Simulation summary

crystal  space group  system  theory  remark  binding energy for single-Ca insertion [eV]  intercalation voltage for one added Ca atom [V]
La9Ni5O19  No. 42  Ca_i center  r2SCAN+U  may include the filling of a band  5.66  2.83